Computed values

[r2SCAN meta-GGA] niobium oxyphosphate (space group Pnma, no. 62): unit cell volume (28 atoms) = 366.5 Å³, volume per atom = 13.09 Å³
[DFT (PBE)] Ta4Co7P6 (space group Im-3m, no. 229): unit cell volume = 419.9 Å³, number of formula units Z = 2, volume per atom = 12.35 Å³